ordered Hf₀.₇₅Zr₀.₂₅Se₂ (P1̄) by PBE+D3(BJ) -> unit cell volume 582.7 Å³, number of atoms in the cell 24
zinc-blende gallium nitride (F4̄3m) by GGA-PBE -> volume of the conventional unit cell 94.21 Å³, number of formula units Z 4
HMo (P6₃/mmc) by r2SCAN+SOC -> unit-cell volume 34.84 Å³, number of atoms in the cell 4
CN₃P (R32) by r2SCAN+rVV10 -> cell volume (hexagonal axes) 452.7 Å³, number of formula units Z 9